{"compound": "hexagonal YNi6P4", "space_group": "P-6m2", "method": "SevenNet-l3i5 (machine-learned potential)", "unit-cell volume (11 atoms) [Å³]": 137.0}
{"compound": "tetragonal CePt2RhB", "space_group": "P4/mmm", "method": "PBEsol", "volume of the conventional unit cell (5 atoms) [Å³]": 78.58}